r²SCAN shifted to the HSE06 gap + SOC run on Ca3BiP (Pm-3m) finished: static refractive index n(0) = 3.76, ion-clamped dielectric constant = 14.1, 589 nm refractive index = 3.65, absorption threshold for vertical transitions at α = 1 μm⁻¹ = 0.42 eV, theoretical absorption edge offset above E_g = 0.19 eV, absorption threshold for vertical transitions at α = 10 μm⁻¹ = 1.21 eV